We ran DFT (r2SCAN) on tetragonal LiGeBO4 [I-4, no. 82] and found that its unit cell volume (Z = 2) is 139.7 Å³.
When Janus SnSSe is calculated with PET-MAD-S 1.6+D3(BJ) (machine-learned potential), the volume of the unit cell (3 atoms) is 73.16 Å³ and the volume per atom is 24.39 Å³.
We ran DFT (PBE) on hexagonal MnS [P63/mmc, no. 194] (remark: not the ground state) and found that its conventional cell volume (Z = 2) is 65.25 Å³.
We ran DFT (r2SCAN) on In3NbTe2 [I4/mmm] and found that its conventional cell volume is 350.5 Å³, its number of atoms in the cell is 12 and its volume per atom is 29.21 Å³.
We ran PET-MAD-S 1.6+D3(BJ) (machine-learned potential) on trigonal HfSSe [P3m1, no. 156] and found that its volume of the unit cell is 70.92 Å³, its number of formula units Z is 1 and its volume per atom is 23.64 Å³.
We ran r2SCAN+U on monoclinic ReMoNa2O6 [P21/c, no. 14] and found that its cell volume is 228.2 Å³, its number of atoms in the cell is 20 and its volume per atom is 11.41 Å³.
We ran r2SCAN+rVV10 on orthorhombic CaBrCl [Pmn21, no. 31] and found that its unit-cell volume (Z = 2) is 163.2 Å³ and its volume per atom is 27.20 Å³.
We ran DFT (PBE) on Cu2SnTe3 [Cc] and found that its unit cell volume (24 atoms) is 711.4 Å³.
We ran DFT (r2SCAN) on orthorhombic CrFeMnO4 [Imma, no. 74] and found that its conventional cell volume is 296.2 Å³ and its number of formula units Z is 4.
When hexagonal Hg3AsS4Cl [P63mc, no. 186] is calculated with r2SCAN0, the volume of the unit cell (Z = 2) is 449.3 Å³ and the volume per atom is 24.96 Å³.
We ran B3LYP on cubic AlZr3 [Pm-3m, no. 221] and found that its volume of the unit cell is 85.60 Å³ and its number of formula units Z is 1.
We ran DFT (PBE) on rhombohedral Zn2SeTe [R-3m, no. 166] and found that its conventional cell volume (hexagonal axes) is 263.1 Å³, its number of formula units Z is 3 and its volume per atom is 21.93 Å³.
When tetragonal GaPu [I4/mmm, no. 139] is calculated with DFT (r2SCAN) (remark: doubtful: it relaxed to a cell whose proportions differ from the given one's by over 8%), the conventional cell volume (16 atoms) is 352.2 Å³.
We ran DFT (r2SCAN) on MnVCo6Si4 [C2/m] and found that its volume of the conventional unit cell (24 atoms) is 262.0 Å³.
We ran DFT (r2SCAN) on tetragonal Al2Os2Si [P4/mmm, no. 123] and found that its unit cell volume (10 atoms) is 134.1 Å³ and its volume per atom is 13.41 Å³.
When monoclinic TiZrHf2O8 [C2/m, no. 12] is calculated with SevenNet-l3i5 (machine-learned potential), the cell volume V (24 atoms) is 296.3 Å³.
We ran MACE-MPA-0+D3(BJ) (machine-learned potential) on rhombohedral NbNa2AsO6 [R32, no. 155] and found that its volume of the unit cell (hexagonal axes, Z = 3) is 418.7 Å³.
When monoclinic Sn2MgGeO4 [Cm, no. 8] is calculated with rev-vdW-DF2, the cell volume V (Z = 2) is 271.8 Å³.
When Ag4MgMo2Te8O24 [P1] is calculated with r2SCAN+U, the cell volume (39 atoms) is 569.0 Å³.
When rhombohedral WC2 [R-3m, no. 166] is calculated with DFT (PBEsol), the unit cell volume (hexagonal axes, Z = 6) is 161.7 Å³ and the volume per atom is 8.983 Å³.
We ran DFT (r2SCAN) on tetragonal RhYPO [P4/nmm, no. 129] and found that its unit-cell volume is 124.4 Å³ and its number of formula units Z is 2.
When tetragonal SnZn4Te5 [I4/mmm, no. 139] is calculated with MACE-MPA-0 (machine-learned potential), the cell volume V (20 atoms) is 518.0 Å³.
When triclinic Al3Ca8 [P-1, no. 2] is calculated with DFT (r2SCAN), the volume of the unit cell (22 atoms) is 706.4 Å³.
We ran PET-OMAD-S+D3(BJ) (machine-learned potential) on trigonal InS [P-3m1, no. 164] and found that its unit cell volume is 96.64 Å³ and its number of formula units Z is 2.
When trigonal Y3LaBaSi3O13 [P-3, no. 147] is calculated with DFT (r2SCAN), the unit cell volume (Z = 2) is 554.8 Å³ and the volume per atom is 13.21 Å³.
We ran r2SCAN+rVV10 on tetragonal CsGe2Cl5 [I4/mcm, no. 140] and found that its volume of the conventional unit cell is 917.8 Å³ and its number of formula units Z is 4.
We ran DFT (PBEsol) on WCu5 [R32] and found that its cell volume (hexagonal axes) is 219.6 Å³ and its number of atoms in the cell is 18.
We ran DFT (PBEsol) on cubic PtTa3 [Pm-3n, no. 223] and found that its conventional cell volume is 135.4 Å³, its number of atoms in the cell is 8 and its volume per atom is 16.93 Å³.
When Ba2MgIr4Ge4 [Cmcm] is calculated with DFT (r2SCAN), the volume of the conventional unit cell is 920.9 Å³ and the number of formula units Z is 4.
When defect pyrochlore AgSbO3 is calculated with optB86b-vdW, the conventional cell volume is 1110 Å³ and the number of atoms in the cell is 80.
We ran DFT (r2SCAN) on Zn3(AsO4)2 [P21/c] and found that its volume of the unit cell (Z = 4) is 638.6 Å³.
We ran DFT (r2SCAN) on CoZn [R-3m] and found that its cell volume (hexagonal axes, Z = 3) is 72.48 Å³.